Computed values

r²SCAN+rVV10 gives Sr2OSe (P21/c) an energy above hull of 93 meV/atom, a cohesive energy of 4.98 eV/atom and a density of 4.63 g/cm³.
r²SCAN gives trigonal Y<sub>3</sub>PSe<sub>2</sub> (P-3m1) an elastic constant (C11) of 151 GPa, an elastic constant (C12) of 42.7 GPa, an elastic constant (C13) of 60.6 GPa, an elastic constant (C33) of 126 GPa, an elastic constant (C44) of 69.0 GPa and an elastic constant (C14) of 24.9 GPa.
r²SCAN+rVV10 with HSE06 band edges gives nitrogen replacing tellurium (NTe) in tetragonal AgIn<sub>3</sub>P<sub>2</sub>Te<sub>2</sub> (P-4m2) (at the allowed chemical potentials that minimize its formation energy) (remark: further charges may be stable) a formation energy with Fermi level at valence band top (charge 0) of 2.91 eV and a formation energy with Fermi level at valence band top (charge -1) of 3.27 eV.
r²SCAN+U gives monoclinic manganese(II) metaphosphate (MnP<sub>2</sub>O<sub>6</sub>) (C2/c) a nearest neighbours (P–O) of 1.47 Å and a nearest neighbours (Mn–O) of 2.08 Å.